Calculated properties

At the HSE06 level, O24Pb8Ti7W (Pm-3m, cubic) shows a net moment of 1.78 μB/formula unit.

At the r2SCAN+U+rVV10 level, YbFe(OH)2Cl2 (Cm) shows a total spin moment of 4.0 μB per formula unit.

At the r2SCAN level, Co2Fe3Ni3 (P4mm, tetragonal) (remark: another spin order may be lower) shows a magnetic moment per formula unit of 14.18 μB.

According to r2SCAN, CoN2Zr4 (Cmcm, orthorhombic) (remark: the magnetic order is undecided) has a total magnetization of 0.00 μB per formula unit.

At the r2SCAN level, AlFe5V4 (P4/mmm, tetragonal) (remark: doubtful; other calculations of this phase find no net moment) shows a total magnetization of 2.58 μB per formula unit.

At the r2SCAN level, AlB4Mo (P6/mmm, hexagonal) shows a total magnetic moment per formula unit of 0.00 μB.

According to r2SCAN, TiTc4OsN2 (P-6m2) has a magnetic moment of 0.00 μB per formula unit.

According to r2SCAN, FeO3Rb2 (Cmcm, orthorhombic) has a total spin moment per formula unit of 0.00 μB.